At the DFT (r2SCAN) level, hexagonal intermetallic HfNbRh6 (P-6m2) shows a (ρλ)_max (worst transport axis) of 9.01 ×10⁻¹⁶ Ω m². At the Boltzmann equation in PET-MAD, on a structure that the potential relaxed and DFT didn't level, rhombohedral LiAl(CO3)2 (R-3) (temperature: 300, grain: 20) shows a directionally averaged lattice contribution to the thermal conductivity at 300 K (MLFF + BTE) of 8.59 W/mK, a κL along the highest-κL direction (BTE, MLIP, 300 K) of 10.71 W/mK, a LTC in the most thermally resistive direction at 300 K from the phonon Boltzmann equation with MLIP force constants of 4.34 W/mK, a lattice thermal conductivity anisotropy ratio κ_max/κ_min at 300 K (BTE, machine-learned potential) of 2.47, a mean phonon thermal conductivity κph at 300 K for isotopically pure material (Boltzmann transport, machine-learned force field) of 8.63 W/mK and a MLIP-BTE average phonon linewidth normalized by frequency at 300 K of 4.50 %. At the r²SCAN+rVV10 level, monoclinic palladium titanium selenide (PdTiSe2) (P2_1/c) shows a density of states at the Fermi level of 0.042 per eV per atom. According to r²SCAN with HSE06 band edges, a thulium dopant on a tantalum site (TmTa) in orthorhombic aluminum tantalum oxide (AlTaO4) (Pbcn) (remark: further charges may be stable; 4f levels left out) has a (-/2-) level relative to the valence band maximum of 1.44 eV and a (-/2-) level's depth below the conduction band minimum of 3.52 eV. According to DFT (PBEsol), rhombohedral CsSbTe2 (R3m) has a B0 of 28 GPa. According to hybrid DFT (HSE06), cubic intermetallic ScRh3 (Pm-3m) has a D(E) averaged from about 0.2 eV below to about 0.2 eV above EF of 0.613 states/eV per atom and an average band velocity magnitude at EF of 5.519 10⁵ m/s. At the DFT (r2SCAN) level, tetragonal lanthanum cobalt platinum arsenide (La2Co3PtAs4) (P-4m2) shows a stiffness matrix element C11 of 210 GPa, a stiffness matrix element C12 of 73.4 GPa, a stiffness matrix element C13 of 91.1 GPa, a stiffness matrix element C33 of 221 GPa, a stiffness matrix element C44 of 80.2 GPa and a stiffness matrix element C66 of 49.5 GPa. According to r²SCAN with HSE06 band edges, the ScAg4/β-Ga2O3(001) metal-semiconductor junction (remark: this method failed its lab check) has a ΦBn of -0.14 eV and a ΦBp of 4.33 eV. According to DFT (r2SCAN), tetragonal intermetallic MgNi4Al8 (I4/mmm) has a lightness in the CIE L*a*b* color space of 78, a CIE 1976 a* coordinate of -1, a colour coordinate b* of -4 and a CIELAB chroma C* of 4. At the r²SCAN with HSE06 band edges level, a boron dopant on an oxygen site (BO) in monoclinic ZrO2 (crystallographic site 4e at (0.43, 0.17, 0.66), synthesis conditions most favoring the defect) (remark: further charges may be stable) shows a formation energy at the VBM for charge state +3 of -6.75 eV, a formation energy at the VBM for charge state +2 of -3.02 eV, a formation energy at the VBM for charge state +1 of 0.46 eV, a formation energy at the VBM for charge state 0 of 4.76 eV, a formation energy at the VBM for charge state -1 of 9.11 eV and a formation energy at the VBM for charge state -2 of 13.81 eV. At the r²SCAN+rVV10 level, K2LiPaTe4 (P2/m) shows a splitting of the top two valence bands of 0.02 eV. According to DFT (r2SCAN), interstitial H in zinc-blende AlAs (F-43m) has a (+/-) level relative to the valence band maximum of 0.81 eV. According to DFT (r2SCAN), NiRh2Sn4 (C2/m) has a lightness in the CIE L*a*b* color space of 78, a CIE 1976 a* coordinate of 1, a colour coordinate b* of 4 and a CIELAB chroma C* of 4. According to r²SCAN+rVV10, a MgCl2(0001) (P-3m1)/PbBr2(100) (Pnma) junction, fit 2 has a work of separation of 0.119 J/m2, a shortest interfacial contact distance of 3.47 Å and an interfacial dipole shift of 0.0209 eV. At the DFT (r2SCAN) level, VPd2Pt3 (P21/m) shows a B0 of 227 GPa. At the DFT (r2SCAN) level, cubic intermetallic Fe2CoAl (F-43m) shows a site-resolved magnetic moment (Co) of 1.51 μB and a site-resolved magnetic moment (Al) of -0.10 μB.